Computed values

| Compound | Symmetry | Functional | net magnetic moment μ [Bohr magnetons per atom] |
|---|---|---|---|
| FeCo3Ga2 | Cmmm | DFT (PBEsol) | 0.85 |